First-principles data

Within r2SCAN meta-GGA, Co₄Al₅Si (space group C2/m, no. 12) is found to have a unit cell volume (20 atoms) of 259.0 Å³ and a volume per atom of 12.95 Å³.

Within DFT-LDA, HfTa₃CN₃ (space group Pm3̄m, no. 221) is found to have a conventional cell volume (Z = 1) of 84.48 Å³ and a volume per atom of 10.56 Å³.

AgCd₂InS₄ (space group I4̄2m, no. 121) was studied in DFT (PBEsol), where its conventional cell volume (16 atoms) equals 388.4 Å³.

HfNb₃N₄ (space group C2/m, no. 12) was studied in vdW-DF-cx, where its unit cell volume equals 176.8 Å³ and its number of formula units Z equals 2.

NbNi₃Si₄ (space group R3, no. 146) was studied in r2SCAN meta-GGA, where its volume of the unit cell (hexagonal axes, 24 atoms) equals 302.3 Å³ and its volume per atom equals 12.60 Å³.

Within RPBE, 3C-SiC (space group F-43m) is found to have a cell volume V (8 atoms) of 85.28 Å³ and a volume per atom of 10.66 Å³.

Ba₂SrZr₃O₉ (space group Cmm2, no. 35) was studied in SevenNet-l3i5 (machine-learned potential), where its cell volume V equals 456.6 Å³ and its number of formula units Z equals 2.

Within r2SCAN meta-GGA, K₄IO₅ (space group I4, no. 79) is found to have a unit cell volume of 357.2 Å³, a number of formula units Z of 2 and a volume per atom of 17.86 Å³.

Within DFT (PBE), W₂IrPt (space group Pmm2, no. 25) is found to have a cell volume (Z = 1) of 61.32 Å³ and a volume per atom of 15.33 Å³.

Within r2SCAN meta-GGA, γ-Fe (remark: not the ground state; doubtful) is found to have a unit cell volume of 48.94 Å³ and a number of atoms in the cell of 4.

Within r2SCAN meta-GGA, SnSiTe₃ (space group P3̄1m, no. 162) is found to have a unit cell volume of 330.5 Å³ and a number of formula units Z of 2.

Within DFT (PBEsol), Nb₃V (space group Cmcm, no. 63) is found to have a cell volume (Z = 4) of 262.3 Å³.

cubic Laves phase LaAl₂ was studied in r2SCAN meta-GGA, where its volume of the conventional unit cell equals 536.4 Å³, its number of formula units Z equals 8 and its volume per atom equals 22.35 Å³.

TaRuAs (space group F-43m) was studied in SCAN, where its cell volume equals 204.6 Å³, its number of atoms in the cell equals 12 and its volume per atom equals 17.05 Å³.

BaLuCu₂Ge₂ (space group P3̄m1, no. 164) was studied in PET-OMat-S (machine-learned potential), where its cell volume (Z = 1) equals 131.2 Å³.

Within r2SCAN meta-GGA, MgV2O5 (space group Cmcm) is found to have a unit-cell volume of 352.9 Å³ and a number of formula units Z of 4.

Within r2SCAN meta-GGA, MgRh₈Sn₂ (space group Immm, no. 71) is found to have a conventional cell volume of 346.1 Å³ and a number of atoms in the cell of 22.

Within HSE06 hybrid DFT, PdAuIn2 (space group P-3m1) is found to have a cell volume (Z = 1) of 85.42 Å³.

Within r2SCAN meta-GGA, BaGeO2(SO4) (space group P-1) is found to have a unit-cell volume (Z = 8) of 1045 Å³ and a volume per atom of 14.52 Å³.

Sr3CaRuN4 (space group P1) was studied in HSE06 hybrid DFT, where its unit-cell volume (18 atoms) equals 315.2 Å³.

Within r²SCAN+rVV10, Nb₄AsPTe₄ (space group P3̄m1, no. 164) is found to have a conventional cell volume of 233.7 Å³ and a number of formula units Z of 1.

Rb₂Na₄Te₃ (space group I4/mmm, no. 139) was studied in r2SCAN meta-GGA, where its volume of the unit cell (Z = 2) equals 643.0 Å³ and its volume per atom equals 35.72 Å³.

ZrSeS (space group P3m1, no. 156) was studied in r²SCAN+D3, where its cell volume V equals 72.36 Å³ and its number of atoms in the cell equals 3.

Within PBE+U, Na₃Ag₃CoO₄ (space group P6₃mc, no. 186) is found to have a unit cell volume (22 atoms) of 315.3 Å³.